DFT results

| formula | space group | functional | result |
|---|---|---|---|
| Ti2RuFeO6 | R3 | PBEsol | unit-cell volume (hexagonal axes, 30 atoms) 287.0 Å³ |
| CsRbPtC2 | P-3m1 | r2SCAN+rVV10 | unit cell volume (Z = 2) 271.8 Å³ |